Simulation summary

Q: What does r²SCAN with HSE06's shift give for melt-quenched amorphous Si0.8B0.2O1.9 (remark: a learned potential made the glass)?
A: The theoretical optical band gap (Tauc) is 8.198 eV and the refractive index at 633 nm is 1.464.

Task: estimate the r²SCAN with HSE06's shift result for amorphous Si69Sr31 oxynitride with 60% N (remark: a learned potential made the glass).
Answer: theoretical optical band gap (Tauc) 4.584 eV and refractive index at 633 nm 1.872

Q: What does r²SCAN with HSE06's shift give for melt-quenched amorphous Zr0.75Ti0.25O2 (remark: a learned potential made the glass)?
A: The theoretical optical band gap (Tauc) is 4.31 eV and the refractive index at 633 nm is 2.247.

Task: estimate the r²SCAN with HSE06's shift result for melt-quenched amorphous Ge0.22Sb0.18Te0.45Se0.15 (remark: a learned potential made the glass; this method failed a lab check: Tauc gap, between like materials).
Answer: theoretical optical band gap (Tauc) 0.728 eV

Task: estimate the r²SCAN with HSE06's shift result for melt-quenched amorphous Si0.68Ge0.17Al0.15O1.925 (remark: a learned potential made the glass).
Answer: theoretical optical band gap (Tauc) 6.076 eV and refractive index at 633 nm 1.495

Q: What does r²SCAN with HSE06's shift give for melt-quenched amorphous Ge0.17Sb0.49Te0.34 (remark: a learned potential made the glass; this method failed a lab check: Tauc gap, between like materials)?
A: The theoretical optical band gap (Tauc) is 0.305 eV.

Q: What does r²SCAN with HSE06's shift give for melt-quenched amorphous SiBaOxNy (Si:Ba = 89:11, O:N = 25:75) (remark: a learned potential made the glass)?
A: The theoretical optical band gap (Tauc) is 4.545 eV and the refractive index at 633 nm is 1.910.

Task: estimate the r²SCAN with HSE06's shift result for amorphous Sb55As9Se19Te17 (remark: a learned potential made the glass; this method failed a lab check: Tauc gap, between like materials).
Answer: theoretical optical band gap (Tauc) 0.315 eV

Task: estimate the r²SCAN with HSE06's shift result for melt-quenched amorphous Sn0.45Si0.29Ga0.26O1.87 (remark: a learned potential made the glass).
Answer: theoretical optical band gap (Tauc) 3.26 eV and refractive index at 633 nm 1.819

Q: What does r²SCAN with HSE06's shift give for melt-quenched amorphous Ga0.5Ta0.5O2 (remark: a learned potential made the glass)?
A: The theoretical optical band gap (Tauc) is 4.827 eV and the refractive index at 633 nm is 1.974.

Task: estimate the r²SCAN with HSE06's shift result for melt-quenched amorphous AlBZrOxNy (Al:B:Zr = 64:21:15, O:N = 86:14) (remark: a learned potential made the glass).
Answer: theoretical optical band gap (Tauc) 4.667 eV and refractive index at 633 nm 1.801

Q: What does r²SCAN with HSE06's shift give for melt-quenched amorphous Si0.32Te0.68 (remark: a learned potential made the glass; this method failed a lab check: Tauc gap, between like materials)?
A: The theoretical optical band gap (Tauc) is 1.194 eV.

Task: estimate the r²SCAN with HSE06's shift result for melt-quenched amorphous Al0.39Sr0.26Hf0.23Sc0.12O1.485 (remark: a learned potential made the glass).
Answer: theoretical optical band gap (Tauc) 5.576 eV and refractive index at 633 nm 1.831

Q: What does r²SCAN with HSE06's shift give for melt-quenched amorphous Si0.66Al0.12P0.12Y0.1O1.95 (remark: a learned potential made the glass)?
A: The theoretical optical band gap (Tauc) is 6.756 eV and the refractive index at 633 nm is 1.539.

Q: What does r²SCAN with HSE06's shift give for melt-quenched amorphous As0.25Sb0.32Te0.43 (remark: a learned potential made the glass; this method failed a lab check: Tauc gap, between like materials)?
A: The theoretical optical band gap (Tauc) is 0.585 eV.

Q: What does r²SCAN with HSE06's shift give for melt-quenched amorphous La0.95Hf0.05O1.525 (remark: a learned potential made the glass)?
A: The theoretical optical band gap (Tauc) is 4.843 eV and the refractive index at 633 nm is 2.100.

Q: What does r²SCAN with HSE06's shift give for amorphous Si52Al30B10Ba8 oxide (remark: a learned potential made the glass)?
A: The theoretical optical band gap (Tauc) is 6.609 eV and the refractive index at 633 nm is 1.545.

Q: What does r²SCAN with HSE06's shift give for melt-quenched amorphous BAlOxNy (B:Al = 68:32, O:N = 62:38) (remark: a learned potential made the glass)?
A: The theoretical optical band gap (Tauc) is 4.914 eV and the refractive index at 633 nm is 1.722.

Q: What does r²SCAN with HSE06's shift give for amorphous Ta65Zr27Si8 oxide (remark: a learned potential made the glass)?
A: The theoretical optical band gap (Tauc) is 4.715 eV and the refractive index at 633 nm is 2.088.

Task: estimate the r²SCAN with HSE06's shift result for melt-quenched amorphous Ge0.3As0.11Se0.52S0.07 (remark: a learned potential made the glass; this method failed a lab check: Tauc gap, between like materials).
Answer: theoretical optical band gap (Tauc) 1.597 eV